Simulation summary

DyWO4 (dysprosium tungsten oxide) (space group Cmmm) | r²SCAN | unit cell volume: 157.0 Å³ | number of formula units Z: 2